First-principles data

Compound; Space group; Theory; Mean force constant of Cs (PBEsol) [N/m]
orthorhombic HgNdCsSe3; Cmcm; PBEsol, harmonic; 21